| formula | space group | theory | result |
|---|---|---|---|
| Y₅Si₆ | Cmmm | r²SCAN | volume of the conventional unit cell 461.1 Å³; number of formula units Z 2 |
| GeBr₂ | Pbcn | optB86b-vdW | unit-cell volume 368.4 Å³; number of formula units Z 4 |
| NaLiNb₂O₆ | R3 | GGA-PBEsol | unit cell volume (hexagonal axes) 340.2 Å³; number of atoms in the cell 30 |
| CdMgSTe | R3m | GGA-PBE | volume of the unit cell (hexagonal axes) 354.1 Å³; number of formula units Z 3; volume per atom 29.51 Å³ |